| Formula | Symmetry | Method | Result |
|---|---|---|---|
| Sr6Au2NS | P2_1/c | r2SCAN+rVV10 | first-neighbor distance r(Sr–N) 2.58 angstrom; first-neighbor distance r(Sr–S) 2.92 angstrom; first-neighbor distance r(Sr–Au) 3.19 angstrom |
| AcPdPt2Ga2 | P-3m1 | r2SCAN | first-neighbor distance r(Pt–Ga) 2.54 angstrom; first-neighbor distance r(Pd–Ga) 2.76 angstrom; first-neighbor distance r(Ac–Pt) 3.27 angstrom |
| Ca8AgSn2 | C2/m | r2SCAN | first-neighbor distance r(Ca–Ag) 3.15 angstrom; first-neighbor distance r(Ca–Sn) 3.19 angstrom |
| LiMnIn4S8 | Cm | r2SCAN | first-neighbor distance r(Mn–S) 2.38 angstrom; first-neighbor distance r(Li–S) 2.40 angstrom; first-neighbor distance r(In–S) 2.47 angstrom |
| CaMgCd4 | C2/m | r2SCAN | shortest Cd–Cd distance 2.82 angstrom; first-neighbor distance r(Mg–Cd) 3.24 angstrom; first-neighbor distance r(Ca–Cd) 3.37 angstrom |
| Ti6C5 | C2/m | r2SCAN | first-neighbor distance r(Ti–C) 2.06 angstrom |
| C17H19IrOS | P-1 | r2SCAN+rVV10 | first-neighbor distance r(H–C) 1.08 angstrom; first-neighbor distance r(C–O) 1.22 angstrom; shortest C–C distance 1.38 angstrom; first-neighbor distance r(C–S) 1.83 angstrom; first-neighbor distance r(Ir–C) 2.04 angstrom |
| MgNiAl2 | Pnma | r2SCAN | first-neighbor distance r(Ni–Al) 2.42 angstrom; first-neighbor distance r(Mg–Ni) 2.61 angstrom |
| Hf2TaGa2 | P4/mbm | r2SCAN | shortest Ga–Ga distance 2.50 angstrom; first-neighbor distance r(Hf–Ga) 2.69 angstrom; first-neighbor distance r(Ta–Ga) 2.79 angstrom |
| K3TlCe2Se6 | C2/m | r2SCAN+rVV10 | first-neighbor distance r(Ce–Se) 2.87 angstrom; first-neighbor distance r(K–Se) 3.15 angstrom; first-neighbor distance r(Tl–Se) 3.18 angstrom |
| Cs3Ba2PuO6 | C2/m | r2SCAN+U | first-neighbor distance r(Pu–O) 2.17 angstrom; first-neighbor distance r(Ba–O) 2.71 angstrom; first-neighbor distance r(Cs–O) 2.99 angstrom |
| BaCaRu2O8 | R-3 | r2SCAN | first-neighbor distance r(Ru–O) 1.77 angstrom; first-neighbor distance r(Ca–O) 2.35 angstrom; first-neighbor distance r(Ba–O) 2.92 angstrom |
| In2NpBr4F2 | C2/m | r2SCAN+rVV10 | first-neighbor distance r(Np–F) 2.11 angstrom; first-neighbor distance r(In–F) 2.63 angstrom; first-neighbor distance r(Np–Br) 2.79 angstrom |
| Ca2NBr | R-3m | r2SCAN | first-neighbor distance r(Ca–N) 2.46 angstrom; first-neighbor distance r(Ca–Br) 3.08 angstrom |
| BaGa2Ge2 | P-3m1 | r2SCAN | first-neighbor distance r(Ga–Ge) 2.57 angstrom; first-neighbor distance r(Ba–Ge) 3.33 angstrom |
| RbNaAs2O6 | C2/c | r2SCAN | first-neighbor distance r(As–O) 1.63 angstrom; first-neighbor distance r(Na–O) 2.29 angstrom; first-neighbor distance r(Rb–O) 2.85 angstrom |